AcAs4CsKLaLi4 (No. 8) by DFT-PBEsol -> cell volume 627.1 Å³, number of formula units Z 2
Ga2Te3 (Cc) by r2SCAN+rVV10 -> unit cell volume 623.4 Å³, number of formula units Z 4
AlCoTi (No. 107) by EAM (force field) (remark: doubtful: it relaxed to a cell whose proportions differ from the given one's by over 8%) -> volume of the unit cell 90.17 Å³, number of atoms in the cell 6
F6Li4Zn (No. 146) by DFT-r2SCAN -> volume of the conventional unit cell (hexagonal axes) 307.2 Å³, number of atoms in the cell 33, volume per atom 9.310 Å³